Simulation summary

Cr3Sb(PO4)6 (P1), Sb-121 Mossbauer data by DFT (r2SCAN) => Sb Mössbauer isomer shift with respect to InSb 9.64 mm/s, signed quadrupole coupling constant (QCC) of Sb -0.61 mm/s, zz component of the Sb electric-field-gradient tensor in its principal axis system 1.40 ×10²¹ V/m², η_Q(Sb) 0.94
iron(II) sulphate (C2/c) by hybrid DFT (HSE06) => net spin moment 0.67 Bohr magnetons per atom
YMgCo (Cmcm) by r2SCAN+SOC => m_L(Co) with spins along the c direction 0.054 μ_B
Mg3Sb2 (P-3m1) by r2SCAN+rVV10 => single-axis rms displacement u_rms (Mg, 0 K) 0.067 Å, single-axis rms displacement u_rms (Sb, 0 K) 0.042 Å
Y6C2PSe3 (C2/m), (0 0 1) slab, P-terminated, with Y beneath and, on the other side, Y-terminated, with Se beneath by DFT (r2SCAN) => average surface formation energy 1.68 J/m², mean tensile surface stress τ (in-plane average) 1.0 N/m
MnPd2Au6 (C2/m) by DFT (r2SCAN) => plasma energy ħω_p 5.07 eV, RMS Fermi velocity 7.80 ×10⁵ m/s, resistivity–mean free path product (ρλ) 15.8 ×10⁻¹⁶ Ω m², lowest plasma frequency ω_p 4.78 eV, largest principal plasma frequency 5.47 eV, ρλ product along the best axis 13.4 ×10⁻¹⁶ Ω m²
Mo2Si4O7(PO4)4 (P-1), at a temperature of 300 K by r2SCAN+U => third-order anharmonic force in classically sampled thermal configurations as a percent of the harmonic force 13
Dy2Al3Si2 (C2/m) by DFT (r2SCAN) => ρλ along the worst axis 22.6 ×10⁻¹⁶ Ω m²
MgOs3B4 (Cmcm) by HSE06+SOC => intrinsic S_aa(300 K) -3 uV/K, intrinsic S_aa(600 K) -5 uV/K, intrinsic S_aa(900 K) -6 uV/K, Seebeck coefficient S_b of the undoped material at room temperature 5 uV/K, Seebeck coefficient S_b of the undoped material at 600 K 11 uV/K, Seebeck coefficient S_b of the undoped material at 900 K 17 uV/K
Sc4MgIn3 (I4/mmm), NSP calculation by r2SCAN+rVV10 => mass density 5.15 g cm⁻³, cohesive energy per atom 3.77 eV atom⁻¹, electronic DOS g(E_F) 1.005 per eV per atom
FrBiN2 (Fd-3m) by DFT (r2SCAN) => wavenumber of the lowest-lying optical phonon at the Brillouin zone centre (negative if imaginary) -243.6 cm^-1
Cs2YbCl4 (I4/mmm), 1.5 GPa by HSE06+BSE (remark: doubtful: the pseudopotential, basis or grid may have caused an error) => E_b^exc of the direct-exciton ground state 1.079 eV
K2Cu2HfTe4 (C222) by r2SCAN+rVV10 => V/N 29.7 Å^3/atom
Ni5Se8 (F-43m) by DFT (r2SCAN) => average net Bader charge per Ni atom 0.48 e, average net Bader charge per Se atom -0.30 e
Mn2Ni2IrPtAl2 (P-4m2) by DFT (r2SCAN) => mass density 10.5 g cm⁻³
MoRh2Pt (Pmm2), +0.75% axial strain in the [010] direction by TPSS => DOS near E_F (about ±0.2 eV) 1.072 states/eV per atom, mean magnitude of the group velocity on the Fermi surface 3.505 10⁵ m/s